{"formula": "orthorhombic FePb", "sg": "#65", "xc": "r²SCAN", "unit cell volume [Å³]": 246.8, "number of atoms in the cell": 12}